compound, symmetry, theory, remark, result
Fe4Co, I4/mmm, DFT-PBEsol, -, volume of the unit cell 110.1 Å³; number of atoms in the cell 10
B20-type manganese monogermanide, -, DFT-PBE, -, cell volume (Z = 4) 107.8 Å³
Ge7Sn, P3m1, DFT (r2SCAN), -, unit cell volume 194.6 Å³; number of formula units Z 1
VMoCl6, P-62m, r2SCAN+U+rVV10, -, unit cell volume 395.4 Å³; number of formula units Z 2
indium tantalate, Cmmm, hybrid DFT (HSE06), -, unit cell volume (Z = 2) 148.0 Å³
MgZr3, Pm-3m, DFT (r2SCAN), -, cell volume 89.86 Å³; number of formula units Z 1
NiCu3, C2/m, DFT (r2SCAN), -, unit-cell volume (8 atoms) 88.98 Å³
YNiSi3, Cmmm, PET-OMat-S (machine-learned potential), -, unit cell volume (20 atoms) 327.6 Å³
Re3Fe7Ni2Pd2, P4mm, SevenNet-0 (machine-learned potential), doubtful: it relaxed to a cell whose proportions differ from the given one's by over 8%, unit cell volume 180.4 Å³; number of atoms in the cell 14
Au4Si, I4/m, r2SCAN+SOC, -, volume of the unit cell (10 atoms) 170.8 Å³
Sc2TeSe, Cm, SevenNet-l3i5 (machine-learned potential), -, conventional cell volume 745.3 Å³; number of formula units Z 8
HfRh2Fe, P4/mmm, hybrid DFT (HSE06), not the ground state, unit cell volume (Z = 1) 60.82 Å³; volume per atom 15.21 Å³
Mg3CrPt12, P4/mmm, DFT (r2SCAN), -, conventional cell volume (Z = 1) 241.1 Å³; volume per atom 15.07 Å³
Ba2H3Br, P-3m1, DFT-PBEsol, -, volume of the unit cell 124.4 Å³; number of formula units Z 1
AgMgRhH6, F-43m, DFT (r2SCAN), -, unit cell volume (Z = 4) 308.1 Å³
RbKBa2P2, P-4m2, DFT-PBEsol, -, unit cell volume (6 atoms) 219.6 Å³
Mo2S3Se, Pm, rev-vdW-DF2, -, volume of the conventional unit cell 114.8 Å³; number of formula units Z 1
NaH2AlCO5, Imma, DFT (LDA), -, unit cell volume (40 atoms) 370.4 Å³; volume per atom 9.259 Å³
PrOs, Pnma, DFT (r2SCAN), -, volume of the conventional unit cell 207.4 Å³; number of formula units Z 4
Mg2Cd2S3Se, Amm2, DFT-PBEsol, -, conventional cell volume 391.2 Å³; number of formula units Z 2
HfNb5N6, Cmmm, PET-OMAD-S (machine-learned potential), -, unit cell volume (24 atoms) 256.6 Å³
ZrPtS2Se2, Pm, GFN1-xTB (tight binding), doubtful: it relaxed to a cell whose proportions differ from the given one's by over 8%, unit cell volume (6 atoms) 120.7 Å³
CoRh4Al5, P4/m, DFT (r2SCAN), -, unit cell volume (10 atoms) 128.4 Å³
tin, Pm-3m, PET-MAD-S 1.6 (machine-learned potential), -, volume of the unit cell 28.61 Å³; number of atoms in the cell 1
SnGeO4, I-4m2, DFT-PBEsol, -, unit cell volume 146.1 Å³; number of atoms in the cell 12
ZrNbFe2AsP, Pmn21, PET-OMat-S (machine-learned potential), -, unit-cell volume 168.4 Å³; number of formula units Z 2; volume per atom 14.03 Å³
W3SeS4Te, Cm, r2SCAN+D3(BJ), -, conventional cell volume (18 atoms) 357.5 Å³
orthorhombic lithium copper vanadate, -, r2SCAN+D4, -, unit cell volume (28 atoms) 280.6 Å³; volume per atom 10.02 Å³
PbSi4O9, C2, DFT-PBEsol, -, cell volume (Z = 2) 311.7 Å³
indium arsenide, P-6m2, rev-vdW-DF2, -, conventional cell volume (Z = 1) 46.59 Å³; volume per atom 23.29 Å³
Cs2NaAlBr6, Fm-3m, TM, -, cell volume (40 atoms) 1246 Å³
Al3NPAs, P3m1, DFT (r2SCAN), -, unit cell volume (Z = 1) 105.4 Å³